Computed values

Ba4La4AlTi7O21N3 (space group P1)
functional: r2SCAN with the gap of HSE06, with independent particles
film refractive index at 193 nm: 2.19